Calculated properties

BaSrSi4O4N4 (space group P1) | r2SCAN | mean atoms-in-molecules (AIM) charge on Ba 1.62 e | mean atoms-in-molecules (AIM) charge on Sr 1.66 e | mean atoms-in-molecules (AIM) charge on Si 3.23 e | mean atoms-in-molecules (AIM) charge on O -1.63 e | mean atoms-in-molecules (AIM) charge on N -2.42 e
ordered In0.25Al0.75P (space group P-43m) | r2SCAN | mean atoms-in-molecules (AIM) charge on In 0.94 e | mean atoms-in-molecules (AIM) charge on Al 2.18 e | mean atoms-in-molecules (AIM) charge on P -1.87 e
ScMn5Pt6 (space group Cmmm) | r2SCAN | mean atoms-in-molecules (AIM) charge on Sc 1.66 e | mean atoms-in-molecules (AIM) charge on Mn 0.93 e | mean atoms-in-molecules (AIM) charge on Pt -1.05 e
Ag-Au compound Ag7Au2 (space group P-31m) | r2SCAN | mean atoms-in-molecules (AIM) charge on Ag 0.08 e | mean atoms-in-molecules (AIM) charge on Au -0.27 e
titanium tantalum germanide (Ti2TaGe6) (space group C222) | r2SCAN | mean atoms-in-molecules (AIM) charge on Ti 1.29 e | mean atoms-in-molecules (AIM) charge on Ta 0.97 e | mean atoms-in-molecules (AIM) charge on Ge -0.59 e
Ca-In compound CaIn3 (space group I4/mmm) | r2SCAN | mean atoms-in-molecules (AIM) charge on Ca 1.31 e | mean atoms-in-molecules (AIM) charge on In -0.44 e
Ce-Au-Cd compound CeAu4Cd2 (space group I4/mmm) | r2SCAN | mean atoms-in-molecules (AIM) charge on Ce 1.70 e | mean atoms-in-molecules (AIM) charge on Au -0.66 e | mean atoms-in-molecules (AIM) charge on Cd 0.48 e
Mg-In-Al compound MgIn2Al (space group P4mm) | r2SCAN | mean atoms-in-molecules (AIM) charge on Mg 1.44 e | mean atoms-in-molecules (AIM) charge on In -0.35 e | mean atoms-in-molecules (AIM) charge on Al -0.75 e
Ag3PbBr2F6 (space group C2/m) | r2SCAN | mean atoms-in-molecules (AIM) charge on Ag 0.79 e | mean atoms-in-molecules (AIM) charge on Pb 2.44 e | mean atoms-in-molecules (AIM) charge on Br -0.32 e | mean atoms-in-molecules (AIM) charge on F -0.70 e
cesium palladium aluminum fluoride (CsPdAlF6) (space group Pnma) | r2SCAN | mean atoms-in-molecules (AIM) charge on Cs 0.95 e | mean atoms-in-molecules (AIM) charge on Pd 1.34 e | mean atoms-in-molecules (AIM) charge on Al 2.64 e | mean atoms-in-molecules (AIM) charge on F -0.82 e
CoIrGe (space group Pnma) | r2SCAN | mean atoms-in-molecules (AIM) charge on Co 0.34 e | mean atoms-in-molecules (AIM) charge on Ir -0.85 e | mean atoms-in-molecules (AIM) charge on Ge 0.51 e
Hf-Ni-Au compound HfNiAu (space group I4mm) | r2SCAN | mean atoms-in-molecules (AIM) charge on Hf 1.74 e | mean atoms-in-molecules (AIM) charge on Ni -0.59 e | mean atoms-in-molecules (AIM) charge on Au -1.15 e
palladium tin arsenide (PdSnAs) (space group F-43m) | r2SCAN | mean atoms-in-molecules (AIM) charge on Pd -0.47 e | mean atoms-in-molecules (AIM) charge on Sn 0.71 e | mean atoms-in-molecules (AIM) charge on As -0.25 e
gadolinium nickel aluminum sulfide (Gd3NiAlS7) (space group P63) | r2SCAN | mean atoms-in-molecules (AIM) charge on Gd 1.96 e | mean atoms-in-molecules (AIM) charge on Ni 0.81 e | mean atoms-in-molecules (AIM) charge on Al 2.36 e | mean atoms-in-molecules (AIM) charge on S -1.29 e
ordered PbI0.75Br1.25 (space group P3m1) | r2SCAN+rVV10 | mean atoms-in-molecules (AIM) charge on Pb 1.12 e | mean atoms-in-molecules (AIM) charge on I -0.48 e | mean atoms-in-molecules (AIM) charge on Br -0.60 e
ZrFePt6 (space group P4/mmm) | r2SCAN | mean atoms-in-molecules (AIM) charge on Zr 1.95 e | mean atoms-in-molecules (AIM) charge on Fe 1.05 e | mean atoms-in-molecules (AIM) charge on Pt -0.50 e
La8SnGe5 (space group I-4) | r2SCAN | mean atoms-in-molecules (AIM) charge on La 1.40 e | mean atoms-in-molecules (AIM) charge on Sn -1.79 e | mean atoms-in-molecules (AIM) charge on Ge -1.88 e
scandium(III) bromide (ScBr3) (space group R-3) | r2SCAN+rVV10 | mean atoms-in-molecules (AIM) charge on Sc 1.92 e | mean atoms-in-molecules (AIM) charge on Br -0.64 e
dipotassium selenate (K2SeO4) (space group Fddd) | r2SCAN | mean atoms-in-molecules (AIM) charge on K 0.88 e | mean atoms-in-molecules (AIM) charge on Se 2.95 e | mean atoms-in-molecules (AIM) charge on O -1.18 e
potassium silver chloride (K3Ag2Cl6) (space group I4/mmm) | r2SCAN+rVV10 | mean atoms-in-molecules (AIM) charge on K 0.88 e | mean atoms-in-molecules (AIM) charge on Ag 0.71 e | mean atoms-in-molecules (AIM) charge on Cl -0.68 e
La-Y-Sc compound LaYSc (space group P4/nmm) | r2SCAN | mean atoms-in-molecules (AIM) charge on La 0.03 e | mean atoms-in-molecules (AIM) charge on Y 0.43 e | mean atoms-in-molecules (AIM) charge on Sc -0.46 e
Ag-Au-Sn compound Ag14AuSn (space group Amm2) | r2SCAN | mean atoms-in-molecules (AIM) charge on Ag 0.00 e | mean atoms-in-molecules (AIM) charge on Au -0.47 e | mean atoms-in-molecules (AIM) charge on Sn 0.43 e
Mg-Ir-In compound Mg3IrIn (space group P21/m) | r2SCAN | mean atoms-in-molecules (AIM) charge on Mg 1.51 e | mean atoms-in-molecules (AIM) charge on Ir -3.83 e | mean atoms-in-molecules (AIM) charge on In -0.70 e
V-Ni-Ir compound V3NiIr2 (space group Cmmm) | r2SCAN | mean atoms-in-molecules (AIM) charge on V 1.06 e | mean atoms-in-molecules (AIM) charge on Ni -0.51 e | mean atoms-in-molecules (AIM) charge on Ir -1.34 e